Calculated properties

We ran PBEsol on zinc blende ZnS (F4̄3m) and found that its volume of the conventional unit cell (Z = 4) is 153.6 Å³.

When Ag₅Zn₂In₂ (P1̄) is calculated with r2SCAN, the volume of the conventional unit cell (9 atoms) is 161.2 Å³ and the volume per atom is 17.91 Å³.

We ran PET-OMAD-S (machine-learned potential) on calcite (CaCO₃) and found that its volume of the conventional unit cell (hexagonal axes) is 364.4 Å³ and its number of atoms in the cell is 30.

We ran r²SCAN+D3(BJ) on InBi4Se7 (P-3m1) and found that its volume of the conventional unit cell (12 atoms) is 340.1 Å³.

When Au₂ZnSiS₂Te₂ (C2) is calculated with r2SCAN, the volume of the conventional unit cell (Z = 2) is 425.4 Å³ and the volume per atom is 26.58 Å³.

When SrIn₂P₂ (P6₃/mmc) is calculated with PBEsol, the volume of the conventional unit cell is 257.3 Å³ and the number of atoms in the cell is 10.

When SrHf2Pt2 (I4/mmm) is calculated with LDA, the volume of the conventional unit cell (10 atoms) is 222.4 Å³.

When cubic vacancy-ordered double perovskite Rb₂SnI₆ is calculated with r²SCAN+rVV10, the volume of the conventional unit cell (36 atoms) is 1523 Å³.